DFT results

Nb1 Se8 V3 (C2/m, no. 12) by r2SCAN => conventional cell volume 490.7 Å³, number of formula units Z 2, volume per atom 20.45 Å³
ordered Hf$_{0.125}$Zr$_{0.125}$Ti$_{0.75}$O$_2$ (Pmmm, no. 47) by MACE-MPA-0 (machine-learned potential) => cell volume V 270.1 Å³, number of atoms in the cell 24, volume per atom 11.25 Å³